With PBEsol, we obtain for MnCaNa₂P₂O₈ (P3̄m1, #164) a volume of the unit cell of 162.4 Å³, a number of formula units Z of 1 and a volume per atom of 11.60 Å³.

Calculations on Li3BaAg (P63/mmc) with r2SCAN+rVV10 yield a volume of the conventional unit cell of 779.1 Å³, a number of formula units Z of 6 and a volume per atom of 25.97 Å³.

With PBE, we obtain for Cd₅STe₄ (I4/mmm, #139) a unit cell volume of 550.7 Å³, a number of formula units Z of 2 and a volume per atom of 27.54 Å³.

Calculations on Ni₁₅Co₂FeY₆ (R3m, #160) with PBE yield a cell volume V (hexagonal axes) of 1040 Å³ and a number of atoms in the cell of 72.

With r2SCAN, we obtain for Sn₃Pt₂IrLa₃ (P6̄2m, #189) a conventional cell volume (Z = 1) of 212.8 Å³.

Calculations on WNi3 (P4/mmm) with BEEF-vdW yield a unit cell volume (Z = 1) of 49.37 Å³ and a volume per atom of 12.34 Å³.

Calculations on D022 Al₃Ta (I4/mmm, #139) with r2SCAN+rVV10 yield a volume of the unit cell of 124.5 Å³ and a number of atoms in the cell of 8.

Calculations on Mg₂SrN₂ (P3̄m1, #164) with r2SCAN yield a volume of the unit cell of 71.66 Å³, a number of formula units Z of 1 and a volume per atom of 14.33 Å³.